We ran r2SCAN+rVV10 on AgIn2LiPo4 [Pc, #7] and found that its cell volume V is 577.3 Å³ and its number of formula units Z is 2.
We ran DFT (r2SCAN) on Cs2Cd2SPo2 [C2/m] and found that its cell volume V is 559.2 Å³ and its number of atoms in the cell is 14.
We ran DFT (r2SCAN) on YTh3 intermetallic [C2/m, #12] and found that its cell volume V is 257.5 Å³ and its number of formula units Z is 2.
We ran RPBE on aluminum indium nitride (AlIn3N4) [P3m1, #156] and found that its cell volume V (8 atoms) is 119.2 Å³.
We ran vdW-DF2 on Ti2RuCu [Fm-3m] and found that its cell volume V (16 atoms) is 248.6 Å³.
We ran DFT (r2SCAN) on SnSi3Ge4 [Amm2] and found that its cell volume V is 368.7 Å³ and its number of formula units Z is 2.
We ran MACE-MPA-0 (machine-learned potential) on Ag2CdHfSe2Te2 [Fmm2, #42] and found that its cell volume V (32 atoms) is 1024 Å³.
We ran DFT-LDA on Sr2HfTiO6 [P4/mmm] and found that its cell volume V is 125.4 Å³, its number of formula units Z is 1 and its volume per atom is 12.54 Å³.
We ran optB86b-vdW on TlOCl (thallium oxychloride) [R-3m, #166] and found that its cell volume V (hexagonal axes, Z = 6) is 346.3 Å³.
We ran DFT (PBE) on strontium aluminum hafnium oxide (SrAl2HfO6) [P4/mmm, #123] and found that its cell volume V (10 atoms) is 102.2 Å³.
We ran r2SCAN+rVV10 on AsBrF6Hg [P1, #1] and found that its cell volume V is 143.6 Å³ and its number of formula units Z is 1.
We ran hybrid DFT (HSE06) on magnesite (magnesium carbonate) [R-3c, #167] and found that its cell volume V (hexagonal axes) is 280.2 Å³ and its number of atoms in the cell is 30.
We ran DFT-LDA on Mo2C (dimolybdenum carbide) [R-3m, #166] and found that its cell volume V (hexagonal axes, 9 atoms) is 108.0 Å³.
We ran PBE+D3(BJ) on S3SeW2 [Pmn2_1, #31] and found that its cell volume V is 216.1 Å³, its number of formula units Z is 2 and its volume per atom is 18.01 Å³.
When As2Ga5In2Sb5 [Cm, #8] is calculated with DFT (PBEsol), the cell volume V is 794.1 Å³, the number of atoms in the cell is 28 and the volume per atom is 28.36 Å³.
When barium zinc bismuth arsenide (BaZnBiAs) [I4/mmm, #139] is calculated with r2SCAN+rVV10, the cell volume V is 449.4 Å³ and the number of formula units Z is 4.
When As2Ga3Sb [Imm2, #44] is calculated with MACE-MPA-0+D3(BJ) (machine-learned potential), the cell volume V is 295.5 Å³, the number of atoms in the cell is 12 and the volume per atom is 24.63 Å³.
When Sr2Au3Ag4 [Fmmm] is calculated with DFT (PBEsol), the cell volume V (Z = 4) is 753.7 Å³.
When gallium scandium nitride (GaScN2) [P3m1, #156] is calculated with revPBE, the cell volume V is 53.67 Å³ and the number of formula units Z is 1.
When SSe2TeZn4 [Pm, #6] is calculated with BEEF-vdW (remark: doubtful: it relaxed to a cell whose proportions differ from the given one's by over 8%), the cell volume V is 211.0 Å³, the number of formula units Z is 1 and the volume per atom is 26.37 Å³.
When FrNaS [P4/nmm] is calculated with r2SCAN+rVV10, the cell volume V is 183.8 Å³ and the number of atoms in the cell is 6.
We ran r2SCAN+rVV10 on As2Ba3P4Sr3 [P-62m, #189] and found that its cell volume V (Z = 1) is 377.0 Å³.
When Gd2Ru2O7 [Fd-3m] is calculated with DFT (r2SCAN), the cell volume V is 1072 Å³, the number of atoms in the cell is 88 and the volume per atom is 12.18 Å³.
We ran DFT (r2SCAN) on niobium carbide (Nb8C7) [P4_332, #212] and found that its cell volume V is 723.0 Å³ and its number of formula units Z is 4.